| crystal | symmetry | theory | result |
|---|---|---|---|
| Hf$_{2}$ZrTi$_{2}$S$_{10}$ | C2/m | r²SCAN+D3(BJ) | conventional cell volume 631.0 Å³; number of formula units Z 2; volume per atom 21.03 Å³ |
| YInGa$_{2}$O$_{6}$ | R3 | MACE-MPA-0 (machine-learned potential) | unit cell volume (hexagonal axes) 359.3 Å³; number of formula units Z 3 |
| MgPdCuGa | F-43m | HSE06 | cell volume 234.7 Å³; number of atoms in the cell 16 |
| Li$_{7}$Pt$_{2}$ | P$\bar{3}$1m | LDA | unit cell volume 129.2 Å³; number of formula units Z 1 |